Compound	Space group	Case	Theory	Isomer shift against EuF3 (Eu) [mm/s]
monoclinic Eu2(C4O4)2(C2O4)·4H2O	P2_1/c, #14	151Eu nuclear gamma resonance (NGR) spectrum	r2SCAN+rVV10	-1.3